First-principles data

Compound, Symmetry, Functional, Result
tetragonal Ag2TlFeS4, I-4, r2SCAN, unit cell volume 372.5 Å³; number of atoms in the cell 16; volume per atom 23.28 Å³
orthorhombic Hf3SnO8, Amm2, MACE-MPA-0 (machine-learned potential), volume of the conventional unit cell (24 atoms) 273.7 Å³
trigonal CaZn2P2, P-3m1, PBEsol, volume of the unit cell (5 atoms) 92.66 Å³; volume per atom 18.53 Å³
hexagonal Zr4Ti3, P-6, r2SCAN, volume of the unit cell 437.9 Å³; number of formula units Z 3
rhombohedral Y2AgS, R-3m, r2SCAN, unit-cell volume (hexagonal axes) 285.2 Å³; number of atoms in the cell 12
orthorhombic PbZr3C2Ge2, Cmm2, PBE, conventional cell volume (16 atoms) 361.6 Å³
tetragonal SrCa4, I4/m, PET-OMat-S (machine-learned potential), unit-cell volume 444.5 Å³; number of atoms in the cell 10
tetragonal TaCoIr2, I-4m2, rMS-RPBEl, unit cell volume (8 atoms) 110.9 Å³
A15 Ta3Au, -, HSE06, unit cell volume (Z = 2) 141.7 Å³
Ba3AlPO7, P63mc, SevenNet-0 (machine-learned potential), volume of the conventional unit cell (24 atoms) 440.7 Å³; volume per atom 18.36 Å³
tetragonal RuTiTaO6, P42nm, PBEsol, unit cell volume (Z = 2) 195.4 Å³; volume per atom 10.86 Å³
cubic CrS2, Fd-3m, r2SCAN, cell volume V 873.6 Å³; number of atoms in the cell 48; volume per atom 18.20 Å³